Computed values

When Co3Ge in Fm-3m is calculated with r2SCAN meta-GGA, the maximum local moment m_max is 1.86 Bohr magnetons, the μ_0M_s is 1.15 T, the abs(P(EF)) is 54 % and the magnetic energy difference ΔE = E_other − EFM (lowest-energy other order) is 114 meV per magnetic atom.
When Rh2Mn4As3 in No. 38 is calculated with r2SCAN meta-GGA, the G-modulus is 46.1 GPa, the Young's modulus is 122 GPa, the Poisson's ratio σ is 0.32, the mass per unit volume is 7.89 g/cm^3, the bulk modulus (K) is 110 GPa and the universal elastic anisotropy index is 0.11.
When Ta3ZrSi4Te4 in No. 107 is calculated with r2SCAN+D3(BJ) (remark: without LO-TO splitting), the top zone-centre optical mode is 433 cm⁻¹.
We ran r2SCAN+D3(BJ) on C12H24As2Te2 in No. 2 and found that its mass per unit volume is 2.261 g/cm^3, its average nearest-neighbor distance is 1.199 angstrom, its cell parameter a is 4.658 angstrom, its unit cell dimension b is 6.871 angstrom, its lattice constant c is 13.59 angstrom and its average distance from the As site to its first coordination shell is 1.529 angstrom.
We ran mBEEF on NbTaRb2O6 in No. 44 (on the lattice of K2TaNbO6) and found that its me* is 0.49 m_e.
When In4PdZr5 in No. 123 is calculated with r2SCAN meta-GGA, the In 5p PDOS per atom integrated over occupied states is 2.3 and the EF-referenced center of mass of the occupied In 5p partial DOS is -2.75 eV.
We ran HSE06 hybrid DFT on VMn3Ag3Se8 in No. 166 and found that its net spin moment is 0.87 μ_B/atom.
We ran r2SCAN meta-GGA on HfNbN in Pmn21 and found that its average volume per atom is 14.3 A^3/atom.
When PdRuSbTe3 in Pm is calculated with r2SCAN+rVV10, the bulk elastic modulus is 102 GPa.
When Zn2HgMgS4 in No. 121 is calculated with r2SCAN meta-GGA, the distance between the nearest zinc and sulfur atoms is 2.35 angstrom, the distance between the nearest magnesium and sulfur atoms is 2.44 angstrom and the distance between the nearest mercury and sulfur atoms is 2.55 angstrom.
When Zn2V4CN in No. 164 is calculated with r2SCAN meta-GGA, the logarithmic volume derivative of the magnetic moment is 7.10 and the bulk modulus (K) is 170 GPa.
We ran PET-OMat-S (machine-learned potential) on TiTa2GeSi5 in No. 5 and found that its ΔEf is -0.45 eV atom⁻¹.
We ran r2SCAN+rVV10 on I-42d SiO2(100) on R-3m KBiS2(10-14) and found that its shortest interatomic distance across the interface is 2.09 angstrom.
We ran r2SCAN meta-GGA on a S substitutional on O (S_O) in O0.6364La0.1818Hf0.1818 glass (mean over sites) (remark: the same calculation in HSE06 failed its lab check; a learned potential made the glass) and found that its transition level ε(2+/+) measured from the VBM is 1.85 eV, its transition level ε(+/0) measured from the VBM is 0.69 eV, its transition level ε(0/-) measured from the VBM is 3.91 eV and its transition level ε(2+/0) measured from the VBM is 1.27 eV.
When InO in I4/mmm (at 4 GPa) is calculated with r2SCAN meta-GGA, the (V − V0)/V0 is -3.725 %.
We ran HSE06+SOC on rhombohedral BiAgSe2 and found that its undoped a-axis Seebeck coefficient at room temperature is -5 uV/K, its undoped a-axis Seebeck coefficient at 600 K is 34 uV/K, its undoped a-axis Seebeck coefficient at 900 K is 60 uV/K, its c-axis Seebeck coefficient αc (undoped, T = 300 K) is 574 uV/K, its c-axis Seebeck coefficient αc (undoped, T = 600 K) is 475 uV/K and its c-axis Seebeck coefficient αc (undoped, T = 900 K) is 393 uV/K.